First-principles data

crystal & space group & theory & binding energy E_b of the lowest-energy direct exciton [eV] & lowest optically allowed excitonic transition energy [eV] & n_BSE(589 nm) \\
\hline
SrScF5 & P-1 & G0W0+BSE & 2.130 & 9.268 & 1.442 \\